{"compound": "GaInSe3", "space_group": "C2/m, #12", "method": "r2SCAN+rVV10", "Ga NQCC (absolute value) [MHz]": 34.5, "highest ν_NQR(Ga) [MHz]": 18.7}
{"compound": "NiCoPdS4", "space_group": "Imma", "method": "r²SCAN", "Co NQCC (absolute value) [MHz]": 17.8, "highest ν_NQR(Co) [MHz]": 3.77}
{"compound": "MgPt5ScSi2", "space_group": "P4/mmm, #123", "method": "r²SCAN", "Mg NQCC (absolute value) [MHz]": 1.19, "highest ν_NQR(Mg) [MHz]": 0.358, "quadrupole asymmetry parameter for silicon": 0.00}
{"compound": "HfIrZn", "space_group": "Cmcm", "method": "r²SCAN", "Zn NQCC (absolute value) [MHz]": 30.6, "highest ν_NQR(Zn) [MHz]": 9.05}
{"compound": "Sr2Ir3InSn4", "space_group": "P-4m2", "method": "r²SCAN", "In NQCC (absolute value) [MHz]": 76.9, "highest ν_NQR(In) [MHz]": 12.8}
{"compound": "La2Pd4InGa3", "space_group": "P-4m2", "method": "r²SCAN", "In NQCC (absolute value) [MHz]": 97.5, "highest ν_NQR(In) [MHz]": 16.3}
{"compound": "AuCoZr2", "space_group": "P4/mmm, #123", "method": "r²SCAN", "Co NQCC (absolute value) [MHz]": 19.7, "highest ν_NQR(Co) [MHz]": 4.21}
{"compound": "PdIrSbO6", "space_group": "P-31c", "method": "r²SCAN", "O NQCC (absolute value) [MHz]": 7.00, "highest ν_NQR(O) [MHz]": 2.10}
{"compound": "ordered Sr0.5Ca0.5Pd", "space_group": "P4/mmm, #123", "method": "r²SCAN", "Ca NQCC (absolute value) [MHz]": 1.10, "highest ν_NQR(Ca) [MHz]": 0.236, "EFG V_zz (Pd) [×10²¹ V/m²]": -1.51, "quadrupole asymmetry parameter for palladium": 0.00, "Pd NQCC (absolute value) [MHz]": 24.1, "highest ν_NQR(Pd) [MHz]": 7.22}
{"compound": "Cr2ReO6", "space_group": "P42/mnm", "method": "r2SCAN+U", "Re NQCC (absolute value) [MHz]": 915, "highest ν_NQR(Re) [MHz]": 261}
{"compound": "CaMn(SO4)2", "space_group": "C2/m", "method": "r2SCAN+U", "Mn NQCC (absolute value) [MHz]": 27.1, "highest ν_NQR(Mn) [MHz]": 7.90, "EFG V_zz (S) [×10²¹ V/m²]": -0.82, "quadrupole asymmetry parameter for sulfur": 0.96, "S NQCC (absolute value) [MHz]": 1.38, "highest ν_NQR(S) [MHz]": 0.789}
{"compound": "Ba2F2MnTe2", "space_group": "P-4m2, #115", "method": "r2SCAN+rVV10", "Mn NQCC (absolute value) [MHz]": 3.44, "highest ν_NQR(Mn) [MHz]": 1.03, "EFG V_zz (Te) [×10²¹ V/m²]": 15.2, "quadrupole asymmetry parameter for tellurium": 0.99}